Calculated properties

We ran r2SCAN with HSE06 band edges on a magnesium atom occupying an aluminum lattice site (Mg_Al) in Ca3AlN3 in #14 and found that its number of unpaired electrons (q = +2) is 1, its number of unpaired electrons (q = +1) is 0.00, its number of unpaired electrons (q = 0) is 1 and its number of unpaired electrons (q = -1) is 0.00.
When AsS2 in #5 is calculated with r2SCAN+SOC, the thermoelectric power of the undoped crystal at 900 K is 364 μV/K.
When Na2FeF6 in I4/mmm is calculated with r2SCAN+U, the theoretical density is 3.22 g cm⁻³.
When Na2Y3AgSe6 in #12 is calculated with r2SCAN+rVV10, the me* at 2° from a is 0.54 m0, the electron m* (∥ b) is 0.56 m0 and the electron mass 2° off the ab-plane normal is 0.76 m0.
We ran GGA-PBEsol on Sb substituting for As in IrAsTe in P213 (1 in 8) and found that its substitution energy E_sub is 0.35 eV.
When beta-oxovanadium(V) phosphate in #62 (300 K) is calculated with r²SCAN, the v_median of heat carriers along the axis of smallest κ is 2.0 km s⁻¹ and the median relaxation time τ of the heat carriers in the most thermally resistive direction is 5.5 ps.
We ran r2SCAN+U on CoVO3 in P-1 and found that its maximum spin moment within an atomic sphere is 2.53 μB.
We ran r²SCAN on La2Pd3Cu in #25 and found that its copper 3d occupation number per atom is 9.7 and its occupied Cu 3d band centre relative to EF is -2.80 eV.